Calculated properties

formula  symmetry  theory  formation energy per atom [eV/atom]
Ir2YLu  Fm-3m, cubic  DFT-PBE  -0.83